Task: estimate the rSCAN result for LiNbO3 (space group C2/m) (remark: doubtful: it includes the strain energy of another functional's geometry).
Answer: energy relative to the R-3c structure 27.33 meV/atom